First-principles data

- CsCl-type MnHg in Pm-3m: r²SCAN theoretical Eg 0.00 eV; vs measured: band gap 0 eV (metallic, no gap)
- orthorhombic perovskite strontium hafnate in Pnma: r²SCAN ε∞ (r2SCAN) 4.08
- tungsten iron boride WFe2B4 in Immm: r²SCAN absolute local spin moment on Fe including SOC 1.83 μ_B
- calcium magnesium zinc oxide CaMgZn2O4 in I-42m: r²SCAN theoretical hydrostatic deformation potential of the lowest direct gap (dE/d ln V) -0.58 eV, bulk modulus 88.6 GPa
- 1T-palladium ditelluride: rev-vdW-DF2 interlayer sliding barrier 16.42 meV Å⁻², sliding energy barrier (higher value if there are two interlayer gaps) 16.42 meV Å⁻²
- SrZr(PO4)2 in P-3m1: r²SCAN+SOC valence-band spin-splitting energy 0.00 meV, α (VB spin splitting) 0.00 eV Å, SOC-induced conduction-band spin splitting 0.00 meV, linear spin-splitting coefficient of the conduction band 0.00 eV Å
- molybdenum arsenide Mo2As3 in C2/m: r²SCAN elastic stiffness constant C44 86.7 GPa, elastic stiffness constant C55 96.3 GPa, elastic stiffness constant C66 109 GPa, elastic stiffness constant C15 29.5 GPa, elastic stiffness constant C25 -9.1 GPa, elastic stiffness constant C35 -17.7 GPa
- P42/nmc ZrO2(001) on Fm-3m ZrN(100): r²SCAN+rVV10 (remark: carriers leaked into the film; this method missed its lab check) film's through-thickness static dielectric constant κ 18.6
- niobium nitride Nb5N6 in P63/mcm, N 1s XPS peak, reference: TiN, in space group 225: r²SCAN EB referred to the Fermi level 397.20 eV, core-level binding energy shift 0.03 eV, initial-state BE shift 0.13 eV, relaxation contribution to the binding energy shift -0.09 eV
- Ru-Rh-Zn-Sn compound RuRhZnSn in F-43m, Ga_{Zn} center, 1 in every 8 substituted: r²SCAN+D3(BJ) (remark: doubtful: it includes the strain energy of another functional's geometry) energy of substitution -0.45 eV
- Li4Ta3NbO12 in R3, interstitial H, in the growth that favours it most: r²SCAN with HSE06 band edges formation energy ΔEf with the Fermi level at the center of the bandgap 0.04 eV
- silver uranium bromide AgUBr6 in C2: r²SCAN+rVV10 absolute local spin moment on U including SOC 1.11 μ_B
- BaIr2O6 in P-31m, (10-10) surface, ending in half a plane of BaO2 over Ir: r²SCAN surface formation energy 1.07 J/m²
- sodium barium nickel oxide NaBa2Ni3O6 in C2/m: r²SCAN+U Curie–Weiss temperature 6.2 K
- Bi2(SeO3)2(SeO4) in C2/c, Cl_{O} center, 8f site at (0.21, 0.4, 0.02), in equilibrium with the host's decomposition products: r²SCAN with HSE06 band edges formation energy ΔEf with the Fermi level at the center of the bandgap 2.72 eV
- NiAs-type BaO in P63/mmc, at 300 K: r²SCAN cutoff frequency for 50% of the phonon heat transport 72 1/cm, cutoff frequency for 90% of the phonon heat transport 225 1/cm
- HgAsSb in P3m1: LDA mean atomic volume 23.8 Å^3/atom
- Tl2SnAs2S6 in P-3, electrons: r²SCAN+SOC Seebeck coefficient (1e+18 cm⁻³ doping, 600 K) -466 uV/K, Seebeck coefficient (1e+19 cm⁻³ doping, 600 K) -272 uV/K, Seebeck coefficient (1e+20 cm⁻³ doping, 600 K) -114 uV/K, Seebeck coefficient (1e+21 cm⁻³ doping, 600 K) -47 uV/K
- amorphous InGaZnO4, S on O's site: HSE (remark: this method missed its lab check; a learned potential made the glass) 1σ site-to-site variation in the vertical trap level above EV, charge state change +1 to 0 0.19 eV
- Sc8C4N in R-3m, dilute O_{N} center: r²SCAN (remark: with a chemical potential of -4.0 eV for the replaced atom) enthalpy of solution from the pure element -6.98 eV
- Y-Pt-Cu compound YPt8Cu4 in I4/mmm, (100) slab: r²SCAN surface formation energy 1.59 J/m²
- Cr-Fe-Ir compound Cr2FeIr8 in C2/m: r²SCAN maximum sphere-projected spin moment 3.16 μ_B
- CrPS4 (chromium thiophosphate) in C2/m: r²SCAN+SOC MAE density 0.024 MJ/m³, anisotropy energy E_ani 0.018 meV per magnetic atom
- barium manganese telluride Ba2MnTe3 in Pnma: r²SCAN+rVV10 main component Vzz of the EFG tensor at Mn -1.10 ×10²¹ V/m², electric field gradient asymmetry η at the manganese nucleus 0.36, absolute value of the nuclear quadrupole coupling constant of manganese 8.77 MHz, highest-frequency Mn NQR line 2.57 MHz